We ran AMSET in r2SCAN on K2InSb2 in Pnma (temperature: 300, carriers: electrons, doping: 19) and found that its electron mobility at room temperature (AMSET) is 10 cm²/Vs and its Seebeck coefficient calculated with AMSET at room temperature and an electron concentration of 10¹⁹ cm⁻³ is -363 μV K⁻¹.